Calculated properties

When Sr2MnO3 in Immm (in the Sr2CuO3 lattice) is calculated with DFT-HSE06, the magnetic moment is 0.61 μB per atom.
We ran a hydrogen-like model (on r2SCAN's band mass) on N incorporated on the Se sublattice (N_Se) in Be3SeS2 in Pmc21 (remark: a hydrogen-like estimate) and found that its defect's acceptor level, above the valence-band top is 0.15 eV and its defect's deepest level, from the nearer band edge is 0.15 eV.
When YAgHfS4 in Imma is calculated with DFT-r2SCAN, the vibrational free energy (50 K) is 34 meV/atom, the vibrational free energy (100 K) is 30 meV/atom, the vibrational free energy (200 K) is 11 meV/atom, the vibrational free energy (298 K) is -18 meV/atom, the vibrational free energy (600 K) is -150 meV/atom and the vibrational free energy (1000 K) is -384 meV/atom.
We ran MEAM (force field) on the (10-11) face of Fe2Co3 in R-3m (8.5 Å thin film) (remark: not the ground state) and found that its surface energy is 2.25 J/m².